At the TPSS level, Hf2N2Te (Immm) shows a m$_h$* (harmonic average over directions) of 0.663 m_e. According to r2SCAN meta-GGA, CoTi$_3$S$_6$ (No. 163) has a S quadrupolar coupling constant C$_Q$ (absolute value) of 4.85 MHz and a highest nuclear quadrupole resonance frequency of sulfur of 2.44 MHz.